Computed values

According to r2SCAN, a (101)-oriented surface of tetragonal BiGaPt₂Ti₂ (space group I4̄2d) (Pt-terminated, with TiBi beneath, from the bulk band edges) has a surface ionization potential (IP) of 4.5 eV.
At the r2SCAN+rVV10 level, C10H10Br4MnN2 (space group C2/c) shows a shortest N–H bond length of 1.03 Å, a shortest H–C bond length of 1.08 Å, a nearest-neighbour C–C distance of 1.38 Å, a shortest H–Br bond length of 2.56 Å and a shortest Mn–Br bond length of 2.64 Å.
At the r2SCAN level, the (100) surface of La3GaOS5 (space group Pnma) (ending in S over Ga) shows a shift of the outer S atoms toward the vacuum, relative to the slab midplane of -0.30 Å.
According to r2SCAN, monoclinic SnBa₂O₂Te₂ (space group P2₁/m) has a theoretical band gap Eg of 1.6 eV.
According to r2SCAN, rhombohedral AlZn₂AgLa₄ (space group R3̄m) has a C11 of 90.2 GPa, a C12 of 33.9 GPa, a C13 of 27.0 GPa, a C33 of 97.3 GPa, a C44 of 20.7 GPa and a C14 of -9.5 GPa.
At the r2SCAN+rVV10 shifted to the HSE06 gap level, orthorhombic Pm₂TlLiS₄ (space group Cmcm) (remark: 4f levels left out) shows a theoretical absorption threshold measured from the band-gap energy of 0.28 eV, an energy at which direct absorption first reaches 10 per micrometre of 3.35 eV, an α_dir(589 nm) of 0.00 per μm and an ideal solar cell efficiency η (thickness L = 0.5 μm, direct absorption) of 10.3 %.
At the r2SCAN+rVV10 level, C40 VSi2 (space group P6422) shows a magnetic moment per atom of 0.1 μB/atom.
At the SevenNet-0 (machine-learned potential) level, chalcopyrite ZnGeAs₂ (space group I4̄2d) (-1% [100] uniaxial strain) shows a min. optical phonon freq. at Γ (imag. as negative) of 66.39 cm⁻¹.
According to r2SCAN, cubic NpP (space group Fm3̄m) has an absorptive part ε2 of the interband dielectric function averaged from 800 to 2500 nm of 12.
When MnP2O6 (amorphous) is measured, the density is 2.92 g/cm³ (melt-quenched glass). At the r2SCAN+U level, monoclinic MnP₂O₆ (space group C2/c) shows an energy above the hull (EAH) of 0.0 meV atom⁻¹ and a ρ of 3.09 g cm⁻³.
According to r2SCAN, Li8CeSe6 (space group R-3) has a shortest Li–Se bond length of 2.52 Å and a shortest Ce–Se bond length of 2.85 Å.
According to r2SCAN+rVV10, monoclinic C₁₃H₈CuF₃N₂Se (space group C2/m) has an energy above the hull (EAH) of 297 meV atom⁻¹, a cohesive energy (E_coh) of 5.16 eV per atom and a ρ of 2.09 g cm⁻³.